When TlAuTe (space group P63/mmc) is calculated with r2SCAN+rVV10, the cell volume V is 175.1 Å³ and the number of formula units Z is 2.
When Hf5NbN6 (space group P-3m1) is calculated with r2SCAN, the conventional cell volume is 136.4 Å³ and the number of atoms in the cell is 12.
When Cd2AuGaSe4 (space group I-42m) is calculated with r2SCAN+rVV10, the volume of the conventional unit cell (Z = 2) is 419.0 Å³ and the volume per atom is 26.19 Å³.
We ran PBEsol on TiMnCo6 (space group P4/mmm) and found that its volume of the conventional unit cell (8 atoms) is 84.01 Å³.
We ran r2SCAN on HgW4S8 (space group R-3m) and found that its unit cell volume (hexagonal axes, Z = 3) is 771.0 Å³ and its volume per atom is 19.77 Å³.
We ran LDA on TiNbB4 (space group P6/mmm) and found that its cell volume is 51.15 Å³ and its number of atoms in the cell is 6.
We ran r2SCAN on TiNi9Ge2 (space group P4/mmm) and found that its volume of the unit cell is 133.7 Å³, its number of atoms in the cell is 12 and its volume per atom is 11.14 Å³.
When BiSe2 (space group Pa-3) is calculated with PBE+D3(BJ), the unit cell volume (Z = 4) is 342.0 Å³.
When TiC (space group P63mc) is calculated with PET-OMat-S (machine-learned potential), the cell volume (8 atoms) is 96.29 Å³.
We ran r2SCAN on YMn6GaGe5 (space group P-6m2) and found that its unit cell volume (13 atoms) is 199.0 Å³.
We ran LDA on SiGeS2Se2 (space group Imma) and found that its volume of the unit cell is 564.2 Å³, its number of formula units Z is 4 and its volume per atom is 23.51 Å³.
We ran PET-OMat-S+D3(BJ) (machine-learned potential) on BeTe2 (space group Pa-3) and found that its conventional cell volume (Z = 4) is 265.4 Å³.
We ran HSE06 on TaW (space group P21/m) and found that its unit cell volume (4 atoms) is 67.06 Å³ and its volume per atom is 16.76 Å³.
When TiNi3 (space group R-3m) is calculated with r2SCAN, the unit cell volume (hexagonal axes, 36 atoms) is 410.0 Å³.
We ran r2SCAN on Ag2CuAlSe4 (space group I-4) and found that its unit cell volume is 380.3 Å³ and its number of formula units Z is 2.
When bixbyite Dy2O3 is calculated with LAK, the cell volume V (80 atoms) is 1220 Å³.
We ran r2SCAN+U on SrWF6 (space group P-1) and found that its unit cell volume (Z = 1) is 124.4 Å³.
We ran PBEsol on In2NP (space group Cm) and found that its volume of the conventional unit cell (Z = 6) is 476.7 Å³ and its volume per atom is 19.86 Å³.
When La2AlGaO6 (space group C2/m) is calculated with r2SCAN+D3(BJ), the cell volume (20 atoms) is 224.7 Å³.
When CaBi2 (space group Cmcm) is calculated with PBE, the volume of the conventional unit cell (Z = 4) is 384.1 Å³.
We ran rev-vdW-DF2 on LiGaTe2 (space group R3m) and found that its volume of the unit cell (hexagonal axes, 12 atoms) is 362.7 Å³ and its volume per atom is 30.22 Å³.
When TlNa2CuO2 (space group I4mm) is calculated with PBEsol, the volume of the conventional unit cell is 192.9 Å³ and the number of formula units Z is 2.
We ran r2SCAN on KGeF5 (space group P212121) and found that its volume of the conventional unit cell is 396.5 Å³ and its number of atoms in the cell is 28.
When 1T-ZrS2 (space group P-3m1) is calculated with HSEsol, the volume of the unit cell is 68.91 Å³, the number of formula units Z is 1 and the volume per atom is 22.97 Å³.